First-principles data

Q: What does DFT (r2SCAN) give for ZnPdY (P-62m)?
A: The volume of the conventional unit cell (9 atoms) is 175.5 Å³ and the volume per atom is 19.50 Å³.

Task: estimate the r²SCAN+rVV10 result for hexagonal strontium nickelate (P6₃/mmc).
Answer: volume of the conventional unit cell 116.8 Å³, number of atoms in the cell 10 and volume per atom 11.68 Å³

Q: What does r²SCAN+rVV10 give for YCaNaCl₆ (R3)?
A: The volume of the conventional unit cell (hexagonal axes) is 744.1 Å³ and the number of formula units Z is 3.

Task: estimate the rVV10 result for Sc2Cl2IBr3 (P1).
Answer: volume of the conventional unit cell 247.8 Å³ and number of formula units Z 1

Task: estimate the hybrid DFT (HSE06) result for Mo₂O₃ (molybdenum(III) oxide) (R-3c).
Answer: volume of the conventional unit cell (hexagonal axes, 30 atoms) 321.9 Å³ and volume per atom 10.73 Å³

Task: estimate the DFT-PBEsol result for NbMoV2C2 (P4mm).
Answer: volume of the conventional unit cell (6 atoms) 69.58 Å³

Task: estimate the optB86b-vdW result for Co3N (P6322).
Answer: volume of the conventional unit cell (Z = 2) 75.28 Å³ and volume per atom 9.410 Å³

Task: estimate the r²SCAN+rVV10 result for BaV₂O₆ (barium metavanadate) (Ccce).
Answer: volume of the conventional unit cell (Z = 4) 524.2 Å³